Ni2MnGe (Cmcm) was studied in r²SCAN, where its PDOS(E_F) of nickel 3d orbitals per eV per atom of Ni equals 0.30, its PDOS(E_F) of manganese 3d orbitals per eV per atom of Mn equals 0.16, its PDOS(E_F) of germanium 4s orbitals per eV per atom of Ge equals 0.050 and its PDOS(E_F) of germanium 4p orbitals per eV per atom of Ge equals 0.24.

Within HSE06, VF4 (Cmmm) is found to have a calculated smallest valence-to-conduction band separation at the same k-point of 4.10 eV.

Within r²SCAN+U+rVV10, RbSrMnCl5 (C2/c) is found to have an on-site magnetic moment m_Mn of 4.35 Bohr magnetons.

K2CoCl2F4 (C2/m) was studied in HSE06, where its largest unsigned sphere-projected magnetic moment among cobalt sites equals 1.05 Bohr magnetons.

Within r²SCAN+D3(BJ)-ATM, Hf3WO8 (Immm) (on the lattice of Ir3WO8) is found to have a density of states within about 0.4 eV of the Fermi energy of 0.459 states/eV per atom.

Ni2InTe3 (P-3m1) was studied in r²SCAN+rVV10, where its electric field gradient V_zz at In equals -2.05 ×10²¹ V/m², its asymmetry parameter η of the In EFG tensor equals 0.00, its unsigned quadrupole coupling constant (QCC) of In equals 38.3 MHz, its highest In NQR frequency equals 6.38 MHz, its electric field gradient V_zz at Te equals -9.32 ×10²¹ V/m² and its asymmetry parameter η of the Te EFG tensor equals 0.26.

Within r²SCAN, InAl2NP2 (I-4m2) (shear strain of +2.25% between the [100] and [001] directions) is found to have a mean nearest-neighbor separation of 2.201 angstrom, a minimum first-shell distance around In of 2.474 angstrom and a maximum distance from In to its first-shell neighbors of 2.485 angstrom.

Within r²SCAN+rVV10, C10H8Cl2Cu2N2 (P-1) is found to have an average Bader volume of N of 12.5 Å³, an average Bader volume of H of 6.3 Å³, an average Bader volume of Cu of 14.2 Å³, an average Bader volume of C of 10.1 Å³ and an average Bader volume of Cl of 29.9 Å³.

Within HSE06, Hf2CAs (R3m) is found to have a density of states within about 0.2 eV of the Fermi energy of 0.394 states/eV per atom and a mean carrier speed at the Fermi energy of 5.320 10⁵ m/s.

Within r²SCAN+rVV10, VSiTe (P4/nmm) is found to have a color coordinate L* of 72, a CIELAB red-green coordinate a* of 1, a CIE 1976 b* coordinate of 2 and a chroma (C*_ab) of 2.

Pb4SSe3 (R-3m) was studied in PBEsol, where its a equals 4.280 angstrom, its unit cell dimension c equals 41.93 angstrom, its crystallographic density D_x equals 8.223 g/cm³ and its mean nearest-neighbor separation equals 3.016 angstrom.

Within HSE06, Ruddlesden-Popper SrLa2Al2O7 (I4/mmm) is found to have a calculated energy gap of 4.48 eV.